Computed values

| crystal | symmetry | theory | mean Bader basin volume (Zr) [Å³] | mean Bader basin volume (Mn) [Å³] | mean Bader basin volume (Ga) [Å³] | mean Bader basin volume (Sn) [Å³] |
|---|---|---|---|---|---|---|
| ZrMn6Ga2Sn4 | P6/mmm | r²SCAN | 16.9 | 13.7 | 18.5 | 24.3 |